We ran r2SCAN on a (01-12)-oriented surface of rhombohedral TiVO$_3$ (titanium vanadium oxide) [R-3, #148] and found that its adsorption energy of whole CO2 in r2SCAN is -0.55 eV.